Calculated properties

Compound; Symmetry; Case; Method; Remark; Result
SrPt4As6; C2/c; -; r2SCAN meta-GGA; -; "energy above the convex hull 0.0 meV per atom; E_coh 4.56 eV per atom; crystal density 10.05 g/cm^3; formation energy with SOC -0.749 eV per atom"
pyrochlore Ti₂Tb₂O₇; -; mobile holes (h⁺); r2SCAN+SOC; -; "Seebeck coefficient at room temperature and a carrier concentration of 1e+18 cm⁻³ 707 μV K⁻¹; Seebeck coefficient at room temperature and a carrier concentration of 1e+19 cm⁻³ 508 μV K⁻¹; Seebeck coefficient at room temperature and a carrier concentration of 1e+20 cm⁻³ 313 μV K⁻¹; Seebeck coefficient at room temperature and a carrier concentration of 1e+21 cm⁻³ 135 μV K⁻¹"
MoW₃Se₈; P6̄m2; -; r2SCAN+SOC; The undoped crystal's own electrons and holes change the coefficient by 10 μV/K or more up to 10¹⁸ per cm³ at 900 K, and the second set's often at heavier doping and lower temperature too. Those values hang on the gap, and on giving electrons and holes the same relaxation time. r2SCAN usually makes a gap too narrow. HSE06 gives these bands a gap of 1.31 eV; "S_undoped(600 K) with DOS scattering 401 μV K⁻¹; S_undoped(900 K) with DOS scattering 303 μV K⁻¹"
Au₃PdY₄; Pmm2; -; r2SCAN meta-GGA; -; "average QTAIM charge of Y 1.72 e; average QTAIM charge of Pd -1.63 e; average QTAIM charge of Au -1.75 e"